DFT results

- tetragonal AsPd5Ta (P4/mmm, no. 123): r2SCAN (remark: metallic, and in good metals electrons carry most of the heat) Pugh's ratio B/G 3.84, P-wave velocity VP 4.49 km/s, shear sound velocity 1.97 km/s, mean sound velocity vm 2.23 km/s, Debye temperature 263 K, minimal lattice thermal conductivity (k_min) 0.74 W m-1 K-1